Simulation summary

We ran TM on S2Se4V3 in P-3m1 (remark: another spin order may be lower) and found that its net moment per formula unit is 2.75 μB.
When BaMn2O6Sr in Fm-3m is calculated with r²SCAN (remark: not the ground state), the net moment per formula unit is 6.15 μB.